Computed values

[DFT-PBEsol] InO8ScW2 (No. 164): bulk modulus = 37 GPa